Calculated properties

| Crystal | Symmetry | Case | Method | Result |
|---|---|---|---|---|
| (10-10) hexagonal intermetallic TbNi3Cu2 surface | P6/mmm, No. 191 | - | the study of adsorption in HSE06 (starting from r2SCAN's structures) | O adsorption energy (HSE06) -1.97 eV; N adsorption energy (HSE06) -0.88 eV; HSE06 adsorption energy of N relative to that of O 1.092 eV |
| hexagonal Sr$_3$AsP$_2$ | P-62m, No. 189 | (10-10) facet | the study of adsorption in HSE06 (starting from r2SCAN's structures) | O adsorption energy (HSE06) -0.39 eV; S adsorption energy (HSE06) -1.58 eV; HSE06 adsorption energy of O relative to that of S 1.20 eV |